Simulation summary

Task: estimate the DFT-r2SCAN result for monoclinic CdMgS2 in Cm, monoclinic.
Answer: electron mass (along b) 0.24 m_e, electron mass (at 2° from c) 0.25 m_e and electron mass (at 2° from the normal to the bc plane) 0.26 m_e

Task: estimate the DFT-r2SCAN result for CaMgCu2Si2 in P-3m1.
Answer: field gradient Vzz (Ca) -0.29 ×10²¹ V/m², field gradient's asymmetry (Ca) 0.00, quadrupole coupling size (Ca) 0.285 MHz, highest NQR line (Ca) 0.061 MHz, field gradient Vzz (Mg) 0.45 ×10²¹ V/m² and field gradient's asymmetry (Mg) 0.00

Q: What does DFT (LDA) give for monoclinic FeNi2Pt2 in C2/m, monoclinic?
A: The computed band gap is 0.00 eV.

Task: estimate the r²SCAN shifted to the HSE06 gap result for triclinic AgCl8Li2Pt in P-1, triclinic.
Answer: computed onset above band gap 0.02 eV, onset of direct absorption at 10 per μm 1.38 eV, direct absorption at 589 nm 0.16 per μm and efficiency of an ideal solar cell 0.5 μm thick by direct absorption 27.8 %

Q: What does PET-MAD-S 1.6 (machine-learned potential) give for tetragonal AsBe4CsP2 in P4/mmm, tetragonal?
A: The lowest optical phonon at the zone centre (negative if imaginary) is 61.15 cm⁻¹, the mean lattice thermal conductivity at 300 K is 7.102 W/(m K), the lattice thermal conductivity across the c axis at 300 K is 9.761 W/(m K), the lattice thermal conductivity along the c axis at 300 K is 1.785 W/(m K) and the mean lattice thermal conductivity at 300 K with a single isotope of each element is 7.102 W/(m K).

Task: estimate the DFT-HSE06 result for nitrogen at the tellurium position in kawazulite (Bi2SeTe2).
Answer: transition level above valence band (0/-1) 0.00 eV and transition level below conduction band (0/-1) 0.71 eV

Q: What does DFT-PBEsol give for rhombohedral As2In5P2Sb in R3m, rhombohedral?
A: The lowest optical phonon at the zone centre (negative if imaginary) is 27.37 cm⁻¹, the mean lattice thermal conductivity at 300 K is 10.23 W/(m K), the lattice thermal conductivity across the c axis at 300 K is 11.55 W/(m K) and the mean lattice thermal conductivity at 300 K with a single isotope of each element is 10.26 W/(m K).

Task: estimate the r²SCAN+rVV10 result for tetragonal HfTa2Te2 in I4mm, tetragonal.
Answer: net moment 0.00 μB per atom